zirconium titanium niobium nitride Zr₃TiNb₂N₆ [C2/m] by SevenNet-0 (machine-learned potential) -> conventional cell volume 276.8 Å³, number of formula units Z 2
Zn7S4Se3 [R3m] by PBEsol -> conventional cell volume (hexagonal axes, Z = 3) 862.3 Å³